Compound	Symmetry	System	Method	Result	observed
CuAu-I ordered InGaAs2	P-4m2	-	HSE06	computed electronic band gap 0.45 eV	Ga0.5In0.5As (alloy, F-43m): band gap 0.72 eV (polycrystal, 300 K, direct, n = 5e16 to 2.5e18 cm-3, photoconductivity)
PbCdSe2	R-3m	-	LDA	min. optical phonon freq. at Γ (imag. as negative) 64.88 cm⁻¹	-
Ba2PtBi intermetallic	Fm-3m	-	r2SCAN	total magnetic moment per atom 0.10 μB/atom	-
MoSi2-type OsAl2	-	-1% biaxial strain in the (110) plane	PBEsol	atomic volume 13.6 A^3/atom	-